r²SCAN+rVV10 predicts that Cu2HgSiTe3S (Cm) has a splitting of the top two valence bands of 0.08 eV.
r²SCAN+rVV10 predicts that Cs4HoY3Se8 (R-3m) has a splitting of the top two valence bands of 0.00 eV.
r²SCAN+rVV10 gives AsOSbSr4 (I4mm) a splitting of the top two valence bands of 0.00 eV.
r2SCAN predicts that AlAsO4 (Cmmm) has a splitting of the top two valence bands of 0.72 eV.
r2SCAN predicts that HoN7Si4Sr (P6_3mc) has a splitting of the top two valence bands of 0.33 eV.
r²SCAN+rVV10 gives Ba3ThSe5S2 (Imm2) a splitting of the top two valence bands of 0.23 eV.
r2SCAN predicts that N5TbY4 (I4/mmm) has a splitting of the top two valence bands of 0.00 eV.
r2SCAN gives Al5N3O3 (Pmm2) a splitting of the top two valence bands of 0.51 eV.
r2SCAN predicts that MgMo2O7 (P21) has a splitting of the top two valence bands of 0.00 eV.
r²SCAN+rVV10 predicts that Tl2Ge2Se5 (C2/c) has a splitting of the top two valence bands of 0.03 eV.
r²SCAN+rVV10 gives C2H6AlF4N5 (Fdd2) a splitting of the top two valence bands of 0.00 eV.
r2SCAN gives Ag3CeF7 (Cm) a splitting of the top two valence bands of 0.02 eV.
r²SCAN+rVV10 gives AgCl3HRb (C2/m) a splitting of the top two valence bands of 0.18 eV.
r2SCAN gives Al2O8PbTi2 (P-3) a splitting of the top two valence bands of 0.38 eV.
r2SCAN gives Cd6O8Pb (Fm-3m) a splitting of the top two valence bands of 0.00 eV.
r²SCAN+rVV10 gives BrClN (P-1) a splitting of the top two valence bands of 0.77 eV.
r2SCAN gives Ba4SrAu2O8 (I4/mmm) a splitting of the top two valence bands of 0.00 eV.
r2SCAN predicts that monoclinic CdO6Sr2W has a splitting of the top two valence bands of 0.00 eV.
r²SCAN+rVV10 predicts that La4N2Te3 (C2/m) has a splitting of the top two valence bands of 0.01 eV.
r²SCAN+rVV10 gives C9H21CuIN3 (P-1) a splitting of the top two valence bands of 0.55 eV.
r²SCAN+rVV10 predicts that C13H11ClO4 (P-1) has a splitting of the top two valence bands of 0.00 eV.
r²SCAN+rVV10 predicts that Sc2Te3 (R-3c) has a splitting of the top two valence bands of 0.10 eV.
r2SCAN predicts that LaO9Ta3 (C2/m) has a splitting of the top two valence bands of 0.05 eV.
r2SCAN gives AgAsF4O (P2_1/c) a splitting of the top two valence bands of 0.00 eV.